DFT results

When orthorhombic WTe2(001) on an orthorhombic Sn2S3(001) substrate is calculated with r2SCAN+rVV10 (remark: this method failed a lab check: work of separation), the work per unit area to separate the interface into two free surfaces is 0.23 J/m². When SrPd2In [P63/mmc] (+1% uniaxial strain along [11-20], other dimensions held) is calculated with PET-OMat-S (machine-learned potential), the wavenumber of the lowest-lying optical phonon at the Brillouin zone centre (negative if imaginary) is 37.11 1/cm. We ran r²SCAN on Ti2Rh3Zn [P-3m1] and found that its reflectance dip wavelength is 650 nm and its dip reflectance is 47 %. When Ag16InAl7B8O32 [I-4] (temperature: 300, carriers: holes, doping: 19) is calculated with AMSET in r2SCAN, the hole mobility at 300 K (AMSET) is 1 cm2/V·s, the p-type Seebeck coefficient S (10¹⁹ cm⁻³, 300 K, AMSET) is 445 μV/K and the maximum p-type power factor at 300 K from AMSET is 0.9 μW/(cm K²).